Simulation summary

r2SCAN+rVV10 run on spinel V2CdO4 (remark: not the ground state) finished: unit-cell volume (Z = 8) = 646.3 Å³
r²SCAN run on PdIn (Cmcm) finished: unit-cell volume (Z = 4) = 162.6 Å³